Calculated properties

compound; symmetry; system; method; remark; result
RbHgAsCl6; No. 149; -; r2SCAN+rVV10; -; "energy above the hull (EAH) 86 meV atom⁻¹; cohesive energy (E_coh) 2.53 eV/atom; density 3.45 g/cm³; SOC-corrected formation energy -1.133 eV/atom"
marcasite-type RuP2; No. 58; holes; r2SCAN+SOC; The undoped crystal's own electrons and holes change the coefficient by 10 μV/K or more up to 10¹⁸ per cm³ at 600 K and up to 10¹⁹ at 900 K, and the second set's often at heavier doping and lower temperature too. Those values hang on the gap, and on giving electrons and holes the same relaxation time. r2SCAN usually makes a gap too narrow. HSE06 gives these bands a gap of 1.05 eV; "thermoelectric power at 300 K and a carrier density of 1e+18 cm⁻³ 513 μV K⁻¹; thermoelectric power at 300 K and a carrier density of 1e+19 cm⁻³ 318 μV K⁻¹; thermoelectric power at 300 K and a carrier density of 1e+20 cm⁻³ 146 μV K⁻¹; thermoelectric power at 300 K and a carrier density of 1e+21 cm⁻³ 66 μV K⁻¹"
Na6WN4; No. 186; -; r2SCAN+SOC; -; "valence-band spin splitting 0.00 meV; energy separation of the spin-split conduction bands 0.00 meV"
ThMn12-type ZrFe12; No. 139; -; DFT (r2SCAN); -; ΔHf 0.00 eV/atom